First-principles data

Within r²SCAN, Sr<sub>8</sub>GaAl<sub>2</sub> (space group C2/m, No. 12) is found to have a bulk modulus of 20 GPa.